| Compound | Symmetry | Functional | Result |
|---|---|---|---|
| SrPaCl6 | R-3 | r²SCAN+rVV10 | volume of the conventional unit cell (hexagonal axes, Z = 3) 734.9 Å³ |
| Re2Mo2S3Se2Te3 | Cm | PBE+D3(BJ) | volume of the conventional unit cell 482.5 Å³; number of formula units Z 2; volume per atom 20.10 Å³ |
| h-BN-type ZnO | - | DFT (LDA) | volume of the conventional unit cell 43.52 Å³; number of atoms in the cell 4 |
| K2S | Fm-3m | DFT-r2SCAN | volume of the conventional unit cell 406.7 Å³; number of formula units Z 4; volume per atom 33.89 Å³ |
| CuPt-ordered GaAlAs2 | R3m | PET-OMat-S (machine-learned potential) | volume of the conventional unit cell (hexagonal axes) 284.1 Å³; number of formula units Z 3 |
| W2B | I4/mcm | DFT-r2SCAN | volume of the conventional unit cell (12 atoms) 147.1 Å³ |
| NiSbO4 | Cmmm | DFT-r2SCAN | volume of the conventional unit cell 125.3 Å³; number of atoms in the cell 12 |
| Ta3NbN4 | P-6m2 | rev-vdW-DF2 | volume of the conventional unit cell 86.98 Å³; number of formula units Z 1; volume per atom 10.87 Å³ |
| Lu3RhAg2Al3 | P-62m | DFT-r2SCAN | volume of the conventional unit cell (9 atoms) 176.9 Å³ |
| LaV2O6(IO3) | Pbcm | DFT-r2SCAN | volume of the conventional unit cell 757.1 Å³; number of atoms in the cell 52; volume per atom 14.56 Å³ |
| CdSn4S5 | I4 | vdW-DF3-opt1 | volume of the conventional unit cell (20 atoms) 470.9 Å³; volume per atom 23.54 Å³ |
| Hf5C4N | R-3m | DFT-r2SCAN | volume of the conventional unit cell (hexagonal axes) 370.2 Å³; number of formula units Z 3; volume per atom 12.34 Å³ |
| K4MnPtF12 | R-3m | PET-OMat-S (machine-learned potential) | volume of the conventional unit cell (hexagonal axes, 54 atoms) 900.3 Å³ |
| Re3N | P-6m2 | PET-OMAD-S (machine-learned potential) | volume of the conventional unit cell 48.36 Å³; number of atoms in the cell 4 |
| CdHg2Te3 | C2 | DFT-PBE | volume of the conventional unit cell (Z = 2) 410.5 Å³ |
| Ag3Sb2 | Ibam | DFT-HSE06 | volume of the conventional unit cell 443.7 Å³; number of atoms in the cell 20; volume per atom 22.18 Å³ |